## BaPdAgCd (space group R3m)
HISS+SOC results
unit cell volume (hexagonal axes): 330.7 Å³
number of formula units Z: 3

## CaSiAs2 (space group I-42d)
TPSS results
unit cell volume: 385.6 Å³
number of formula units Z: 4

## Sc2CoAl8 (space group P4/mmm)
r²SCAN results
unit cell volume (Z = 1): 180.0 Å³

## Fe₂Ni₄Al₂₇ (space group P1)
r²SCAN results
unit cell volume: 979.4 Å³
number of atoms in the cell: 66
volume per atom: 14.84 Å³

## La2Ni7 (space group R-3m)
r²SCAN results
unit cell volume (hexagonal axes): 791.6 Å³
number of formula units Z: 6
volume per atom: 14.66 Å³

## Mg₂YSi₂ (space group I4/mmm)
PET-MAD-S 1.6 (machine-learned potential) results
unit cell volume: 201.5 Å³
number of formula units Z: 2

## zinc-blende ZnSe (space group F-43m)
PBE results
unit cell volume: 190.3 Å³
number of formula units Z: 4
volume per atom: 23.79 Å³

## PtAg₈ (space group I4/mmm)
GFN1-xTB (tight binding) results
unit cell volume (Z = 2): 335.2 Å³

## zinc-blende GaN (space group F-43m)
revPBE+D3 results
unit cell volume (8 atoms): 91.84 Å³
volume per atom: 11.48 Å³

## Sc₂NiGa₈ (space group P4/mmm)
r²SCAN results
unit cell volume: 178.9 Å³
number of formula units Z: 1
volume per atom: 16.26 Å³

## CaCu₄In₂Sn (space group R-3m)
PBEsol results
unit cell volume (hexagonal axes): 453.9 Å³
number of atoms in the cell: 24
volume per atom: 18.91 Å³

## WMo₂ (space group Fmmm)
r²SCAN results
unit cell volume: 189.6 Å³
number of formula units Z: 4

## Nb3CN2 (space group Immm)
PET-OMAD-S (machine-learned potential) results
unit cell volume: 129.0 Å³
number of atoms in the cell: 12

## YNi₂Ge₂ (space group I4/mmm)
PET-OMat-S (machine-learned potential) results
unit cell volume: 161.6 Å³
number of formula units Z: 2

## Li2Ba4SrGa2P4H2S2 (space group Imm2)
r²SCAN results
unit cell volume (34 atoms): 744.9 Å³
volume per atom: 21.91 Å³

## CaCdS₂ (space group R-3m)
HSE06 results
unit cell volume (hexagonal axes): 260.4 Å³
number of atoms in the cell: 12